When a pentlandite-type Co8RhS8(110) slab (top layer a half layer of Co4S4, then Co4RhS4) is calculated with r²SCAN, the on-site magnetic moment μ of the outermost Co atoms is 1.56 μ_B.

We ran r2SCAN with HSE06 band edges on a F monovacancy (V_F) in Ag2HfF6 (P-62m, #189) (site 3g at 0.66 0 0.5) and found that its transition level ε(+1/−1) measured from the VBM is 3.56 eV and its transition level ε(+1/−1) measured down from the CBM is 1.01 eV.

We ran r²SCAN on Ca2Cu5Zn5 (Pmmm) and found that its N(E_F) is 0.40 per eV per atom.

We ran r2SCAN+rVV10 on a Zn2GeSiP4(101) slab (I-4, #82) and found that its surface formation energy is 1.15 J/m2.

We ran a learned potential, on a structure that the potential relaxed and DFT didn't on Ni2AlS4 (Imma, #74) and found that its MLIP-relaxed volume (no DFT relaxation) is 15.97 Å³ per atom, its MLFF formation energy E_form of the MLFF-optimised structure without DFT re-optimisation is -0.710 eV atom⁻¹ and its ML-potential decomposition energy (negative if stable, structure relaxed by the potential and not by DFT) is 57 meV/atom.

We ran r²SCAN on AgAu7Al2 (I4/mmm) and found that its Drude plasma frequency is 7.07 eV, its Fermi-surface rms average of v_F is 11.2 ×10⁵ m/s, its λ × ρ_0 is 11.5 ×10⁻¹⁶ Ω m², its minimum plasma energy ħω_p is 7.03 eV, its ω_p,max is 7.14 eV and its resistivity scaling figure of merit ρλ for the best axis is 11.3 ×10⁻¹⁶ Ω m².

When VNi3Pd2 (Cmmm) is calculated with r²SCAN, the V 3d orbital occupancy per atom is 3.8, the band center ε_3d − E_F of occupied V states is -2.64 eV, the Ni 3d orbital occupancy per atom is 8.8, the band center ε_3d − E_F of occupied Ni states is -1.82 eV, the Pd 4d orbital occupancy per atom is 9.3 and the band center ε_4d − E_F of occupied Pd states is -3.73 eV.

We ran PBEsol+D3 on Cd6S2Se3Te (Pm, #6) (+0.8% uniaxial strain along [001]) and found that its calculated lowest direct band-gap energy E_dir is 0.352 eV.

When YNi2As2 (P4/nmm, #129) is calculated with r²SCAN, the mean Bader charge on yttrium atoms is 1.76 e, the mean Bader charge on nickel atoms is -0.22 e and the mean Bader charge on arsenic atoms is -0.66 e.

When La4PdPt (P4/mcc, #124) is calculated with r²SCAN, the elastic modulus c11 is 78.7 GPa, the elastic modulus c12 is 55.2 GPa, the elastic modulus c13 is 36.6 GPa, the elastic modulus c33 is 59.6 GPa, the elastic modulus c44 is 8.8 GPa and the elastic modulus c66 is 13.3 GPa.

We ran SOGGA11 on Al4Sb3P (P-43m) and found that its B_0 is 62 GPa.

We ran r²SCAN on Hf2BiN (P63/mmc, #194) and found that its enthalpy of formation is -0.87 eV atom⁻¹.

When Sr6MnSc(BO3)6 (P-1) is calculated with Boltzmann equation in r2SCAN+U, the coherence fraction κ_C/κ_L at room temperature (r2SCAN+U, BTE) is 17.45 % and the mean phonon Γ/ω at room temperature (r2SCAN+U BTE) is 2.33 %.

When Mn3NpO6F2 (C2/m, #12) is calculated with r2SCAN+U shifted to the HSE06 gap, the calculated absorption edge offset above E_g is 0.23 eV, the threshold energy for direct absorption of 10 per micrometer is 2.53 eV, the direct-transition absorption coefficient α(589 nm) is 7.8 per μm and the theoretical maximum power conversion efficiency of a 0.5 μm thick solar cell from direct absorption is 20.1 %.

When ZrV2CuN (P4/mmm) is calculated with r2SCAN+SOC, the enthalpy of formation is -0.62 eV atom⁻¹.

We ran r²SCAN on Ge2Si3Se5 (P-1, #2) and found that its total magnetic moment per atom is 0.00 Bohr magnetons per atom.

When Zn4Ga5Al3O16 (Pmma, #51) is calculated with a photodiode's simulation (drift-diffusion, with HSE06's gap and AMSET on r2SCAN's bands), the bandwidth (BW) as a photodiode is 26.33 GHz, the bandwidth-efficiency product is 26.33 GHz, the saturation photocurrent per unit area is 3737.5 A/cm² and the quantum efficiency at a wavelength of 213 nm is 100 %.

When cubic Pd3Sn(111)/cubic SrTe(100) is calculated with r2SCAN+rVV10 (remark: this method failed a lab check: work of separation), the work of separation W_sep is 1.01 J/m2.

We ran r2SCAN+U on Rb2BaFeO4 (I-4, #82) and found that its largest on-site spin moment (sphere-integrated) is 3.07 μ_B.

When Mg2VWO6 (P1, #1) is calculated with r2SCAN+U, the V 3d orbital occupancy per atom is 3.1, the occupied V 3d band centre relative to the VBM is -2.73 eV, the W 5d orbital occupancy per atom is 3.2, the occupied W 5d band centre relative to the VBM is -5.69 eV, the O 2p orbital occupancy per atom is 5.1 and the occupied O 2p band centre relative to the VBM is -4.75 eV.

When K4PbO4 (P-1, #2) is calculated with r2SCAN + SOC, the valence-band spin splitting Δ_v is 0.00 meV, the k-linear spin-splitting coefficient of the valence band is 0.00 eV Å, the conduction-electron spin splitting is 0.00 meV and the SOC-induced spin-splitting parameter α (conduction band) is 0.00 eV Å.

We ran HSE06 on the (100) surface of Sr4Hf3SnO12 (P-1) (ending in 2 O over O and Sr2HfSn, from the bulk band edges) and found that its surface electron affinity χ is 1.31 eV.

We ran r2SCAN+U on Ba3Ti2O6 (I4/mmm, #139) and found that its bulk modulus of elasticity is 97.7 GPa.

We ran r²SCAN on V2CrIr5 (Pbam, #55) and found that its shortest V–Ir distance is 2.63 Å and its shortest Cr–Ir distance is 2.65 Å.

We ran GGA-PBEsol on InGa5AlP7 (R3m, #160) (remark: doubtful) and found that its CBM effective mass is 0.18 m₀.

When C6H8N10 (P21/c, #14) is calculated with r2SCAN+rVV10, the electron effective mass along the b axis is 3.0 m₀, the effective mass of electrons at an angle of 10° to the normal of the (100) plane is 3.0 m₀ and the effective mass of electrons at an angle of 10° to the crystallographic c axis is 8.8 m₀.

When Cm2TeS2 (P-3m1, #164) is calculated with r2SCAN+rVV10 shifted to the HSE06 gap, the calculated absorption edge offset above E_g is 0.31 eV, the threshold energy for direct absorption of 10 per micrometer is 2.98 eV, the direct-transition absorption coefficient α(589 nm) is 0.00 per μm and the theoretical maximum power conversion efficiency of a 0.5 μm thick solar cell from direct absorption is 8.4 %.

We ran r2SCAN with HSE06 band edges on antisite N on the O sublattice (N_O) in Zn2AlO2N (Cmc21, #36) and found that its unpaired-spin count for q = +1 is 2, its unpaired-spin count for q = 0 is 1 and its unpaired-spin count for q = -1 is 0.00.

When C10H10Cl2N2Si (P-1, #2) is calculated with r2SCAN+rVV10, the mean N Bader volume is 11.7 Å^3, the mean H Bader volume is 6.9 Å^3, the mean Si Bader volume is 4.0 Å^3, the mean C Bader volume is 10.2 Å^3 and the mean Cl Bader volume is 33.4 Å^3.

We ran r²SCAN on Ta2Ga (I4/mcm, #140) and found that its mass per unit volume is 14.26 g cm⁻³, its energy above the lowest-energy combination of other phases is -3 meV/atom, its cohesive energy is 6.56 eV atom⁻¹ and its DOS at the Fermi level is 0.46 per eV per atom.

We ran mBEEF on Ti3S (P6322) (on the lattice of Zr3S) and found that its calculated VBM–CBM gap is 0.00 eV. Measurements on unstrained Ti3S (phase not stated) find a band gap of 0 eV (metallic, no gap).

We ran r²SCAN on LaMn2GeSi (I4mm) and found that its B_0 is 83 GPa.